According to r2SCAN+rVV10 with HSE06 band edges, Cs vacancy in Cs2LiScCl6 (R-3m) (site 6c at 0 0 0.29, in the growth that favours it most) (remark: further charges may be stable) has a formation energy at the VBM for charge state 0 of 1.85 eV and a formation energy at the VBM for charge state -1 of 3.14 eV.